{"compound": "Cu3Sn", "space_group": "P63/mmc", "method": "PBEsol", "volume of the conventional unit cell [Å³]": 111.2, "number of formula units Z": 2}
{"compound": "Mg4Rh3Cu", "space_group": "I4/mmm", "method": "r2SCAN", "unit cell volume (Z = 2) [Å³]": 236.2, "volume per atom [Å³]": 14.76}
{"compound": "Ga2B", "space_group": "P-1", "method": "r2SCAN", "unit cell volume [Å³]": 1119, "number of formula units Z": 24}
{"compound": "HfZrO2Se2", "space_group": "P21", "method": "r2SCAN", "volume of the conventional unit cell [Å³]": 197.8, "number of formula units Z": 2}
{"compound": "CsNbWO5F2", "space_group": "P1", "method": "r²SCAN+rVV10", "cell volume [Å³]": 473.1, "number of atoms in the cell": 30}
{"compound": "GaAl2N3", "space_group": "C222", "method": "PET-OMat-S+D3(BJ) (machine-learned potential)", "cell volume V (24 atoms) [Å³]": 258.8}
{"compound": "Mg2TiPd8", "space_group": "C2/m", "method": "r2SCAN", "unit-cell volume [Å³]": 334.0, "number of formula units Z": 2}
{"compound": "AgGa4AlSe8", "space_group": "P-42m", "method": "CAM-B3LYP", "unit cell volume [Å³]": 360.9, "number of atoms in the cell": 14}
{"compound": "PbMgSb4O12", "space_group": "P-31m", "method": "SevenNet-l3i5 (machine-learned potential)", "cell volume (18 atoms) [Å³]": 246.3, "volume per atom [Å³]": 13.68}
{"compound": "Cu2Te (copper(I) telluride)", "space_group": "Cmcm", "method": "r²SCAN+D3(BJ)", "unit cell volume (12 atoms) [Å³]": 228.8}
{"compound": "La4PdPtN4", "space_group": "Cmmm", "method": "PET-OMat-S (machine-learned potential)", "conventional cell volume [Å³]": 358.3, "number of formula units Z": 2}
{"compound": "Ga3P2As", "space_group": "C222", "method": "r2SCAN", "volume of the unit cell [Å³]": 505.0, "number of formula units Z": 4}
{"compound": "NbMoCu", "space_group": "P4/nmm", "method": "PET-OMat-S (machine-learned potential)", "cell volume V (Z = 2) [Å³]": 92.78, "volume per atom [Å³]": 15.46}
{"compound": "GeZr2TiO8", "space_group": "Cmm2", "method": "r2SCAN", "unit cell volume (24 atoms) [Å³]": 271.8, "volume per atom [Å³]": 11.32}
{"compound": "Y2CuAgSe4", "space_group": "Pm", "method": "vdW-DF3-opt2", "unit-cell volume [Å³]": 192.7, "number of atoms in the cell": 8}
{"compound": "K2UTe3", "space_group": "C2/m", "method": "PBE", "unit-cell volume [Å³]": 932.4, "number of formula units Z": 4, "volume per atom [Å³]": 38.85}